{"formula": "Y₈GeP₃Te₃", "sg": "#166", "xc": "r2SCAN+rVV10", "real permittivity ε′ at 633 nm": 6.0, "imaginary part of the dielectric constant at a wavelength of 633 nm": 6.4}
{"formula": "tin(IV) selenide", "sg": "#166", "xc": "r2SCAN + spin-orbit coupling", "remark": "The undoped crystal's own electrons and holes change the coefficient by 10 μV/K or more up to 10¹⁹ per cm³ at 600 K and up to 10²⁰ at 900 K, and the second set's often at heavier doping and lower temperature too. Those values, of which some even have their sign reversed, hang on the gap, and on giving electrons and holes the same relaxation time. r2SCAN usually makes a gap too narrow. HSE06 gives these bands a gap of 0.95 eV", "intrinsic Seebeck coefficient along the a axis at room temperature [uV/K]": -556, "intrinsic Seebeck coefficient along the a axis at 600 K [uV/K]": -277, "intrinsic Seebeck coefficient along the a axis at 900 K [uV/K]": -199, "Seebeck coefficient Sc of the undoped material at 600 K [uV/K]": -24, "Seebeck coefficient Sc of the undoped material at 900 K [uV/K]": -26}
{"formula": "YPd₄Ge₂", "sg": "#136", "xc": "DFT (r2SCAN)", "colour parameter L*": 79, "CIELAB red-green coordinate a*": 2, "b* (CIELAB color)": 3, "CIE 1976 a,b chroma": 3}
{"formula": "ceria (CeO2)", "sg": "Fm-3m", "case": "interstitial O", "xc": "hybrid DFT (HSE06)", "(3+/2+) charge transition level above the VBM [eV]": 0.41, "(3+/2+) charge transition level below the CBM [eV]": 3.10, "(2+/0) charge transition level above the VBM [eV]": 1.30, "(2+/0) charge transition level below the CBM [eV]": 2.21, "(0/2−) charge transition level above the VBM [eV]": 2.54, "(0/2−) charge transition level below the CBM [eV]": 0.97}
{"formula": "MgGeAs2", "sg": "I-42d", "xc": "hybrid DFT (HSE06)", "theoretical band gap Eg [eV]": 1.50}
{"formula": "double perovskite Ca₂ScSbO₆", "case": "V_O, atomic position 4e: 0.36, 0.21, 0.05", "xc": "DD-RSH-CAM", "remark": "further charges may be stable", "(2+/1+) charge transition level above the VBM [eV]": 3.98, "(2+/1+) charge transition level below the CBM [eV]": 3.50, "(1+/0) charge transition level above the VBM [eV]": 4.04, "(1+/0) charge transition level below the CBM [eV]": 3.45}
{"formula": "thallium arsenic selenide", "sg": "#160", "xc": "DFT (r2SCAN)", "remark": "signs depend on the cell's orientation", "SHG coefficient d31 [pm/V]": -65.1, "SHG coefficient d33 [pm/V]": -45.9, "SHG coefficient d22 [pm/V]": -19.4}
{"formula": "RbPbLaCl6", "sg": "P-31c", "xc": "r2SCAN+rVV10", "average volume per atom [Å³ per atom]": 35.2}
{"formula": "Se₂S", "sg": "#5", "xc": "r2SCAN+rVV10 and r2SCAN", "αe": 0.150, "electron polaron binding energy Ep [meV]": 3.1, "polaron effective mass m*p (electron) [m0]": 0.32, "effective longitudinal optical phonon frequency [meV]": 20}
{"formula": "SrBiO3", "sg": "R-3", "xc": "DFT (r2SCAN)", "electron effective mass in the ab plane [m0]": 0.34, "c-axis electron effective mass [m0]": 0.48}
{"formula": "GdNpO₄", "sg": "#123", "xc": "DFT (r2SCAN)", "effective mass of holes in the a–b plane [m0]": 3.8, "effective mass of holes in the c direction [m0]": 6.8}
{"formula": "La2Pd4AuSb3", "sg": "P-4m2", "xc": "DFT (r2SCAN)", "density of states at the Fermi energy [per eV per atom]": 0.36}
{"formula": "TlGaP₄O₁₂", "sg": "#12", "xc": "DFT (r2SCAN)", "energy above the convex hull [meV per atom]": 0.0, "energy of cohesion [eV per atom]": 5.13, "calculated density [g/cm^3]": 3.70, "formation energy with SOC [eV per atom]": -2.199}
{"formula": "TlCrGeTe3", "sg": "P21/m", "xc": "r2SCAN+rVV10", "magnetization [T]": 0.20, "Fermi-level spin polarization [%]": 90}
{"formula": "BaBe₂N₂", "sg": "#140", "xc": "DFT (r2SCAN)", "stiffness coefficient c11 [GPa]": 234, "stiffness coefficient c12 [GPa]": 137, "stiffness coefficient c13 [GPa]": 31.7, "stiffness coefficient c33 [GPa]": 146, "stiffness coefficient c44 [GPa]": 39.7, "stiffness coefficient c66 [GPa]": 144}
{"formula": "Cr₂Pd₃Pt₃", "sg": "#69", "xc": "MACE-MPA-0 (machine-learned potential)", "remark": "not the ground state", "Debye characteristic temperature from elastic data [K]": 343.9}